Calculated properties

r2SCAN gives Ni2Al (Fd-3m) (on the lattice of Ni2In) a lowest zone-centre optic mode frequency (negative when imaginary) of -54.70 cm^-1. HSE12 predicts that PdIn2 (I4/mcm) has a lowest zone-centre optic mode frequency (negative when imaginary) of 78.03 cm^-1.